First-principles data

compound & space group & functional & result \\
\hline
Pd8AgGe2 & Immm & DFT (r2SCAN) & germanium 4p occupation number per atom 2.6; occupied Ge 4p band centre relative to E_F -4.29 eV \\
La5Sn3I & P63/mcm & DFT (r2SCAN) & tin 5p occupation number per atom 3.0; occupied Sn 5p band centre relative to E_F -1.44 eV; iodine 5p occupation number per atom 4.9; occupied I 5p band centre relative to E_F -5.25 eV \\
Ba3In2Sb4 & Pnnm & r2SCAN+rVV10 & barium 5p occupation number per atom 6.0; occupied Ba 5p band centre relative to the VBM -13.63 eV; indium 5s occupation number per atom 1.2; occupied In 5s band centre relative to the VBM -5.81 eV; indium 5p occupation number per atom 1.9; antimony 5s occupation number per atom 1.7 \\
Mn2Fe4Ge2C & Fmmm & DFT (r2SCAN) & manganese 3d occupation number per atom 5.7; occupied Mn 3d band centre relative to E_F -2.78 eV; iron 3d occupation number per atom 6.7; occupied Fe 3d band centre relative to E_F -2.70 eV; germanium 4s occupation number per atom 1.5; occupied Ge 4s band centre relative to E_F -9.74 eV \\
Ru2ZnSb & Fm-3m & DFT (r2SCAN) & ruthenium 4d occupation number per atom 7.8; occupied Ru 4d band centre relative to E_F -2.17 eV; zinc 3d occupation number per atom 10; occupied Zn 3d band centre relative to E_F -7.31 eV; antimony 5s occupation number per atom 1.4; occupied Sb 5s band centre relative to E_F -10.86 eV \\
CaMg2Ga & Cmcm & DFT (r2SCAN) & gallium 4s occupation number per atom 1.7; occupied Ga 4s band centre relative to E_F -6.13 eV; gallium 4p occupation number per atom 3.8; occupied Ga 4p band centre relative to E_F -1.80 eV \\
Ce3Ga & Pm-3m & DFT (r2SCAN) & cerium 5d occupation number per atom 2.3; occupied Ce 5d band centre relative to E_F -1.30 eV; cerium 4f occupation number per atom 1.1; occupied Ce 4f band centre relative to E_F -0.45 eV; gallium 4s occupation number per atom 1.1; occupied Ga 4s band centre relative to E_F -5.82 eV \\
LaSc2Zr & R3m & DFT (r2SCAN) & lanthanum 5d occupation number per atom 2.7; occupied La 5d band centre relative to E_F -1.12 eV; lanthanum 4f occupation number per atom 0.1; occupied La 4f band centre relative to E_F -0.58 eV; scandium 3d occupation number per atom 1.7; occupied Sc 3d band centre relative to E_F -0.89 eV \\
Y4SnAsTe2 & P2/m & r2SCAN+rVV10 & yttrium 4d occupation number per atom 2.0; tin 5s occupation number per atom 1.3; occupied Sn 5s band centre relative to E_F -7.59 eV; tin 5p occupation number per atom 3.2; occupied Sn 5p band centre relative to E_F -1.87 eV; arsenic 4s occupation number per atom 1.5 \\
Hf3Ni2Pt2As4 & Pm & DFT (r2SCAN) & arsenic 4s occupation number per atom 1.6; occupied As 4s band centre relative to E_F -12.36 eV; arsenic 4p occupation number per atom 3.7; occupied As 4p band centre relative to E_F -4.62 eV \\
Mg5NiAg4 & P4/mmm & DFT (r2SCAN) & nickel 3d occupation number per atom 9.1; occupied Ni 3d band centre relative to E_F -1.43 eV; silver 4d occupation number per atom 9.9; occupied Ag 4d band centre relative to E_F -5.40 eV \\
NbMnGe & Pnma & DFT (r2SCAN) & germanium 4p occupation number per atom 3.1; occupied Ge 4p band centre relative to E_F -3.88 eV \\
Rb2N2Te & C2/c & r2SCAN+rVV10 & rubidium 4p occupation number per atom 6.0; occupied Rb 4p band centre relative to the VBM -10.94 eV; nitrogen 2p occupation number per atom 3.1; occupied N 2p band centre relative to the VBM -7.82 eV; tellurium 5s occupation number per atom 1.8; occupied Te 5s band centre relative to the VBM -8.65 eV \\
Ca2Rh2Ga3 & C2/m & DFT (r2SCAN) & rhodium 4d occupation number per atom 8.6; occupied Rh 4d band centre relative to E_F -2.43 eV; gallium 4s occupation number per atom 1.3; occupied Ga 4s band centre relative to E_F -6.54 eV; gallium 4p occupation number per atom 2.3; occupied Ga 4p band centre relative to E_F -2.89 eV \\
Zr2Te4O11Cl2 & P-1 & r2SCAN+rVV10 & zirconium 4d occupation number per atom 1.7; occupied Zr 4d band centre relative to the VBM -3.52 eV; tellurium 5s occupation number per atom 1.3; occupied Te 5s band centre relative to the VBM -8.02 eV; tellurium 5p occupation number per atom 1.9; occupied Te 5p band centre relative to the VBM -4.23 eV \\
Bi6SnO12 & R-3 & DFT (r2SCAN) & bismuth 6s occupation number per atom 1.7; occupied Bi 6s band centre relative to E_F -8.31 eV; bismuth 6p occupation number per atom 1.3; occupied Bi 6p band centre relative to E_F -3.96 eV; tin 5s occupation number per atom 0.6; occupied Sn 5s band centre relative to E_F -6.58 eV \\
Sr3Mg3Ag2 & Pnma & DFT (r2SCAN) & silver 4d occupation number per atom 9.9; occupied Ag 4d band centre relative to E_F -5.07 eV \\
M'-type ytterbium orthotantalate & - & DFT (r2SCAN) & ytterbium 5d occupation number per atom 1.1; occupied Yb 5d band centre relative to the VBM -3.33 eV; ytterbium 4f occupation number per atom 13; occupied Yb 4f band centre relative to the VBM -1.30 eV; tantalum 5d occupation number per atom 2.3; occupied Ta 5d band centre relative to the VBM -3.89 eV \\
Hf2ZrGe & Cmcm & DFT (r2SCAN) & germanium 4p occupation number per atom 3.1; occupied Ge 4p band centre relative to E_F -2.85 eV \\
Ba2BiS3 & Immm & r2SCAN+rVV10 & barium 5p occupation number per atom 6.0; occupied Ba 5p band centre relative to E_F -13.10 eV; bismuth 6s occupation number per atom 1.9; occupied Bi 6s band centre relative to E_F -10.45 eV; bismuth 6p occupation number per atom 2.6; sulfur 3p occupation number per atom 5.2 \\
TlPbFeF6 & P3 & r2SCAN+U & lead 6p occupation number per atom 0.7; occupied Pb 6p band centre relative to the VBM -3.45 eV; iron 3d occupation number per atom 5.5; occupied Fe 3d band centre relative to the VBM -5.91 eV; fluorine 2p occupation number per atom 5.6; occupied F 2p band centre relative to the VBM -3.02 eV \\
C6H14F2MoN2O4 & C2/c & r2SCAN+rVV10 & nitrogen 2p occupation number per atom 2.8; occupied N 2p band centre relative to the VBM -3.95 eV; hydrogen 1s occupation number per atom 0.7; occupied H 1s band centre relative to the VBM -4.57 eV; molybdenum 4d occupation number per atom 3.3; occupied Mo 4d band centre relative to the VBM -4.45 eV \\
NiNTe & P21/c & r2SCAN+rVV10 & tellurium 5p occupation number per atom 4.2; occupied Te 5p band centre relative to E_F -3.61 eV \\
RuSbTe & P21 & DFT (r2SCAN) & ruthenium 4d occupation number per atom 7.5; occupied Ru 4d band centre relative to the VBM -2.09 eV; antimony 5s occupation number per atom 1.7; occupied Sb 5s band centre relative to the VBM -9.12 eV; antimony 5p occupation number per atom 3.2; occupied Sb 5p band centre relative to the VBM -2.95 eV \\
Ti2Fe2IrPtGa2 & P-4m2 & DFT (r2SCAN) & titanium 3d occupation number per atom 2.9; occupied Ti 3d band centre relative to E_F -2.53 eV; iron 3d occupation number per atom 6.9; occupied Fe 3d band centre relative to E_F -1.73 eV; iridium 5d occupation number per atom 8.0; occupied Ir 5d band centre relative to E_F -3.59 eV \\
CuReO3F2 & P21/m & DFT (r2SCAN) & copper 3d occupation number per atom 9.5; occupied Cu 3d band centre relative to the VBM -0.99 eV; rhenium 5d occupation number per atom 3.9; occupied Re 5d band centre relative to the VBM -7.04 eV; oxygen 2p occupation number per atom 4.7; occupied O 2p band centre relative to the VBM -5.28 eV \\
Rh2CrSn & I4/mmm & DFT (r2SCAN) & rhodium 4d occupation number per atom 8.4; occupied Rh 4d band centre relative to E_F -2.74 eV; chromium 3d occupation number per atom 4.9; occupied Cr 3d band centre relative to E_F -2.05 eV; tin 5s occupation number per atom 1.3; occupied Sn 5s band centre relative to E_F -8.50 eV \\
FeTaMoO6 & P42nm & r2SCAN+U & oxygen 2p occupation number per atom 4.9; occupied O 2p band centre relative to the VBM -4.23 eV \\
Sb2O(SO4)2 & P41212 & DFT (r2SCAN) & antimony 5s occupation number per atom 1.7; occupied Sb 5s band centre relative to the VBM -5.39 eV; antimony 5p occupation number per atom 1.4; occupied Sb 5p band centre relative to the VBM -3.95 eV; sulfur 3p occupation number per atom 1.2; occupied S 3p band centre relative to the VBM -6.43 eV \\
La3Ni2Ge4 & C2/m & DFT (r2SCAN) & germanium 4s occupation number per atom 1.4; occupied Ge 4s band centre relative to E_F -8.43 eV; germanium 4p occupation number per atom 3.0; occupied Ge 4p band centre relative to E_F -2.44 eV \\
La2FeAl & Cm & DFT (r2SCAN) & aluminum 3p occupation number per atom 2.1; occupied Al 3p band centre relative to E_F -2.02 eV \\
C13H6HgN4OS2 & C2/c & r2SCAN+rVV10 & mercury 5d occupation number per atom 9.9; occupied Hg 5d band centre relative to the VBM -5.67 eV; carbon 2p occupation number per atom 2.6; occupied C 2p band centre relative to the VBM -4.68 eV; oxygen 2p occupation number per atom 4.5; occupied O 2p band centre relative to the VBM -3.44 eV \\